[DFT-HSE06] CaSmNiFeO6 (space group Pc) (remark: 4f levels left out): theoretical smallest direct band-gap energy E_g,dir = 1.62 eV
[DFT-r2SCAN] Y₄AgGa₁₂ intermetallic (space group Im3̄m, #229): interband part of Im ε(ω) at a photon energy of 3 eV = 15, interband part of Im ε(ω) at a photon energy of 5 eV = 6.9
[DFT-r2SCAN] La2Ni3GaSn4 (space group P-4m2): number of electrons in occupied 4s states per Ga atom = 1.1, mean energy of the filled gallium 4s states measured from the Fermi level = -7.24 eV, number of electrons in occupied 4p states per Ga atom = 2.2, mean energy of the filled gallium 4p states measured from the Fermi level = -3.95 eV, number of electrons in occupied 5s states per Sn atom = 1.3, mean energy of the filled tin 5s states measured from the Fermi level = -7.84 eV
[PBEsol+SOC] barium gold germanide BaAuGe₃ (space group I4mm, #107): plasma frequency along the a axis = 5.6 eV, ħω_p,c = 2.5 eV
[DFT-r2SCAN] HfZr₂Fe intermetallic (space group C2/m, #12): theoretical E_gap with SO coupling = 0.00 eV
[DFT-r2SCAN] AgAu₂ intermetallic (space group I4/mmm, #139) (remark: metallic, and in good metals electrons carry most of the heat): B/G ratio = 5.40, v_l = 3.27 km s⁻¹, transverse acoustic velocity = 1.26 km s⁻¹, Debye velocity = 1.43 km s⁻¹, T_D = 164 K, κ_min = 0.48 W/m-K
[DFT-PBEsol] cadmium lead tin telluride CdPb₂SnTe₄ (space group P2/m, #10): lowest zone-center optical phonon frequency (negative if imaginary) = 24.47 cm-1
[r2SCAN shifted to the HSE06 gap] WSb₂O₆ (space group P1̄, #2): long-wavelength index of refraction = 2.30, ion-clamped dielectric constant = 5.30, index of refraction at 589 nm = 2.42, long-wavelength birefringence = 0.180, optical birefringence at 589 nm = 0.231, photon energy at which the direct absorption coefficient reaches 1 μm⁻¹ = 3.26 eV; vs experimental value: WSb2O6 (tungstibite, P21212): refractive index 2.4 (single crystal, at 589 nm, middle principal value)
[DFT-r2SCAN] Sr2Ir3AgSn4 (space group P-4m2), neutral Ag-on-Sn antisite (site 1 of 3), 30-atom cell, from the pure elements: formation energy E_f = 1.46 eV
[DFT-r2SCAN] AgCu₅ intermetallic (space group P4/mmm, #123), at p = 10 GPa: ΔV/V_0 = -5.655 %
[HSE06+SOC] zinc aluminum sulfide Zn₃Al₂S₆ (space group R3, #146), free carriers (electrons): Seebeck coefficient α for a doping density of 1e+18/cm³ at 600 K = -403 μV K⁻¹, Seebeck coefficient α for a doping density of 1e+19/cm³ at 600 K = -214 μV K⁻¹, Seebeck coefficient α for a doping density of 1e+20/cm³ at 600 K = -89 μV K⁻¹
[DFT (LDA)] Nb₂Cu intermetallic (space group P4/nmm, #129): near-Fermi-level density of states (DOS, window half-width ≈ 0.4 eV) = 0.772 states/eV per atom
[DFT-HSE06] BaCu₂GeSe₄ (space group P3₁21, #152), substitutional chromium on the copper site: (+/0) donor level above the valence band = 0.70 eV, (+/0) donor level below the conduction band = 0.97 eV
[DFT-r2SCAN] Nb9Te8 (space group P1): bulk modulus B = 50 GPa
[r2SCAN+rVV10] La₄SiAsS₂ (space group P2/m, #10): C44 = 59.1 GPa, C55 = 57.7 GPa, C66 = 44.7 GPa, C15 = -22.4 GPa, C25 = 19.6 GPa, C35 = 0.1 GPa
[HSE06+SOC] ordered Hg₀.₅Cd₀.₅Se (space group Pmn2₁, #31): intrinsic carrier concentration at room temperature = 4.3e+13 cm^-3, intrinsic carrier concentration at 600 K = 3.5e+16 cm^-3, intrinsic carrier concentration at 900 K = 4.5e+17 cm^-3
[DFT-r2SCAN] barium vanadium oxide Ba₃VO₆ (space group Cmc2₁, #36): electron DOS effective mass = 1.9 m_e, N_C (300 K) = 6.4e+19 cm^-3, E(next same-spin CB) − E(lowest CB) = 0.06 eV, E_CBM(opposite spin) − E_CBM = 2.74 eV, m_h* = 4.4 m_e, m_h* (DOS) = 5.4 m_e
[r2SCAN+SOC] Rb2SiAs2 (space group Ibam), holes: peak thermoelectric power factor per relaxation time at room temperature = 6.1 ×10¹⁰ W/(m K² s), peak thermoelectric power factor per relaxation time at 600 K = 16 ×10¹⁰ W/(m K² s), peak thermoelectric power factor per relaxation time at 900 K = 23 ×10¹⁰ W/(m K² s)
[DFT-r2SCAN] CsCl-type RuSi (space group Pm-3m): interband part of Im ε(ω) at a photon energy of 3 eV = 14, interband part of Im ε(ω) at a photon energy of 5 eV = 7.0
[r2SCAN+rVV10] CsHo2Ag3Te5 (space group Cmcm), at 300 K: 100 × F_cubic/F_harmonic at classical thermal displacements = 24, four-phonon percentage of the total scattering rate of heat-carrying phonons = 14, off-diagonal contribution to lattice thermal conductivity in percent = 24
[r2SCAN+SOC] Ba₆TeSe₃S₂ (space group C2/m, #12), p-type conduction: Seebeck coefficient α for a doping density of 1e+18/cm³ at 600 K = 564 μV K⁻¹, Seebeck coefficient α for a doping density of 1e+19/cm³ at 600 K = 367 μV K⁻¹, Seebeck coefficient α for a doping density of 1e+20/cm³ at 600 K = 182 μV K⁻¹, Seebeck coefficient α for a doping density of 1e+21/cm³ at 600 K = 71 μV K⁻¹
[DFT-r2SCAN] Rh₂SnBi intermetallic (space group Pmc2₁, #26): intensity reflection coefficient at 450 nm = 50 %, intensity reflection coefficient at 550 nm = 53 %, intensity reflection coefficient at 633 nm = 56 %, intensity reflection coefficient at 650 nm = 57 %
[DFT-r2SCAN] Ba₅(BO₃)₃F (space group Pnma, #62): electron DOS effective mass = 0.60 m_e, N_C (300 K) = 1.2e+19 cm^-3, ΔE to next CB = 0.29 eV, m_h* = 6.5 m_e, m_h* (DOS) = 6.2 m_e, effective density of states in the valence band at room temperature = 3.9e+20 cm^-3
[HSEsol] TiPt₂Zn₂ intermetallic (space group C2/m, #12), (001) slab, film thickness 13.3 Å: vacuum work function = 4.66 eV